With PET-OMat-S (machine-learned potential), we obtain for Al$_4$As$_3$Sb (space group Amm2, No. 38) a unit-cell volume of 402.6 Å³ and a number of atoms in the cell of 16.

With r2SCAN, we obtain for Ta$_8$Ru intermetallic (space group I4/mmm, No. 139) a volume of the conventional unit cell (18 atoms) of 314.9 Å³ and a volume per atom of 17.49 Å³.